{"compound": "TaNbCN", "space_group": "Cm", "method": "r²SCAN", "volume of the conventional unit cell (Z = 8) [Å³]": 353.8}
{"compound": "TiPt3Ga", "space_group": "C2/c", "method": "r²SCAN", "conventional cell volume (20 atoms) [Å³]": 300.8, "volume per atom [Å³]": 15.04}